Computed values

We ran r²SCAN+rVV10 on spinel-type MgAl2O4(001) with a Pt(001) overlayer (remark: this method failed a lab check: a work of adhesion's change between two substrates) and found that its interfacial cleavage energy is 1.05 J/m^2, its W_adh (upper limit 2 × metal surface energy) is 1.05 J/m^2 and its Young contact angle θ_Y is 125 °.

We ran r²SCAN+rVV10 on Sr2TiO4(001) deposited on Bi2OS2(001) and found that its work of separation (WoS) is 0.90 J/m^2, its d_min (film–substrate) is 2.93 angstrom and its interface dipole potential step ΔV is -1.89 eV.